compound, space group, case, theory, remark, result
NiAs2O6, #162, at 600 K, r²SCAN+U, -, cubic anharmonicity of the forces at classical thermal amplitudes as a percentage of the harmonic term 14; percentage of the inverse lifetime of heat-carrying phonons due to four-phonon collisions 8; off-diagonal contribution to lattice thermal conductivity in percent 4
YZrGa6, #123, -, r²SCAN, -, interband ε2 averaged over 800–2500 nm 38
Mg3CdWO6, #160, -, r²SCAN, -, density of states within about 0.4 eV of the Fermi energy 0.408 states/eV per atom
MgSe2O5, Pbcn, "interstitial O, in the growth that favours it most", r²SCAN with HSE06 band edges, further charges may be stable, E_form (EF at midgap) 2.53 eV
Ti2Ni4Cu3, P-3m1, -, r²SCAN, -, cell volume per atom 11.8 Å3/atom
C3H5N5O3Zn, Cc, -, r²SCAN+rVV10, -, electron effective mass mn* (density of states) 2.3 m0; effective DOS Nc (T = 300 K) 8.8e+19 cm^-3; gap to the next-higher conduction band 0.06 eV; hole effective mass 11 m0; density-of-states mass md* for holes 20 m0; NV (300 K) 2.2e+21 cm^-3
Ba2MgO3, #15, -, r²SCAN, -, enthalpy of formation -2.80 eV atom⁻¹
alpha-Al2O3, R-3c, Ga on Al's site next to interstitial H, r²SCAN, -, trap level Et − Ev (+/-) 4.47 eV
SrMgH4, #36, -, r²SCAN, -, "spontaneous polarisation 16.7 μC/cm2; barrier height for polarisation switching, upper bound 23.5 meV per atom; upper bound on the polar well depth 23.5 meV per atom; upper bound on the theoretical polarization switching field 28.0 MV/cm; excess energy of the non-polar reference phase over the polar crystal 23.5 meV per atom"
Tl2Mg2US6, #12, -, r²SCAN+rVV10, -, cell volume per atom 24.7 Å3/atom
TaPt2SSe5, #156, +0.8% biaxial strain in the (0001) plane, rVV10, -, lowest zone-center optical phonon frequency (negative if imaginary) 21.48 cm^-1
Rb2AuAsS4, #11, -, r²SCAN+rVV10, -, principal component of the electric field gradient at the arsenic site -5.25 ×10²¹ V/m²; asymmetry parameter η of the As EFG tensor 0.79; As quadrupolar coupling constant CQ (absolute value) 39.5 MHz; position of the highest-frequency peak in the arsenic NQR spectrum 21.7 MHz